formula, symmetry, case, method, result
K4Cd2PbSn, Amm2, 119Sn Mössbauer spectrum, r2SCAN meta-GGA, isomer shift against CaSnO3 or SnO2 (Sn) 2.07 mm/s; quadrupole splitting (Sn) 0.46 mm/s; field gradient Vzz (Sn) -5.06 ×10²¹ V/m²; field gradient's asymmetry (Sn) 0.75
PtAg2, P-3m1, -, r2SCAN meta-GGA, states at Fermi level with spin-orbit coupling 0.36 per eV per atom
Rb2SiH2F4, C2/m, -, HSE06 hybrid DFT, computed least direct gap 8.04 eV; computed band gap with spin-orbit coupling 7.97 eV
Pd2Zn3Al2, C2/m, -, r2SCAN meta-GGA, unscreened plasma energy of free electrons 6.02 eV; least unscreened plasma energy over polarisations 4.83 eV; lowest plasmon 15.93 eV; plasmonic quality −ε1/ε2 at 633 nm 0.27; sunlight absorbed by an opaque piece 36 %; daylight through a 10 nm film 22 %
C14H12Cl2CuN4S2, P21, -, r²SCAN+rVV10, electron density of states mass 15 m_e; effective density of conduction states at 300 K 1.5e+21 per cm³; distance to the next conduction band of its spin 2.41 eV; hole mass 7.9 m_e; hole density of states mass 10 m_e; effective density of valence states at 300 K 8.2e+20 per cm³
Ag2Cr2SiS6, C2/m, -, r²SCAN shifted to the HSE06 gap, refractive index at long wavelengths 2.67; electronic permittivity 7.11; refractive index at 589 nm 2.91; birefringence at long wavelengths 0.087; birefringence at 589 nm 0.172; onset of direct absorption at 1 per μm 2.79 eV
Mg3(BO3)2, Pnnm, -, GW (G0W0 from r²SCAN), computed least direct gap 9.30 eV; quasiparticle weight at valence top 0.81; quasiparticle weight at conduction bottom 0.87
Ta2W4Mo, R-3m, -, r2SCAN meta-GGA, mean Bader basin volume (Ta) 14.6 Å³; mean Bader basin volume (W) 17.2 Å³; mean Bader basin volume (Mo) 16.5 Å³